Computed values

| crystal | space group | functional | magnetic moment per formula unit [μB] |
|---|---|---|---|
| In2C4As2N2H16S7 | C2/c | r2SCAN+rVV10 | 0.00 |
| Ca8Cd2As2S7 | R-3m | r2SCAN+rVV10 | 0.00 |
| GaAl3 | Pm-3m | r2SCAN+rVV10 | 0.00 |
| Pb3WO6 | Cm | r2SCAN+rVV10 | 0.00 |